WNi4 on Ge(111)
functional: DFT (r2SCAN)
interface energy: 0.39 J/m²

silicon(110)/strontium monosilicide interface, with Ga segregated at the interface
functional: DFT (r2SCAN)
interface energy: 0.48 J/m²

Be on BAs(001)
functional: DFT (r2SCAN)
interface energy: 1.72 J/m²

boron arsenide (001)/Nb3Au2 interface
functional: DFT (r2SCAN)
interface energy: 0.80 J/m²

InGaP2(110)/rhenium interface
functional: DFT (r2SCAN)
interface energy: 1.39 J/m²

InGaP2(110)/titanium digermanide interface
functional: DFT (r2SCAN)
interface energy: 0.54 J/m²

germanium(100)/dinickel phosphide interface
functional: DFT (r2SCAN)
interface energy: 0.79 J/m²

zinc oxide (10-10)/Au3Cu interface
functional: DFT (r2SCAN)
interface energy: 1.12 J/m²

c-BN(001)/YRh interface
functional: DFT (r2SCAN)
interface energy: 2.99 J/m²

Cd2SeTe(001)/molybdenum interface
functional: DFT (r2SCAN)
interface energy: 1.52 J/m²

WC on BeTe(001)
functional: DFT (r2SCAN)
interface energy: 2.74 J/m²

gallium nitride (000-1)/PtCoO2 interface
functional: DFT (r2SCAN)
interface energy: -1.26 J/m²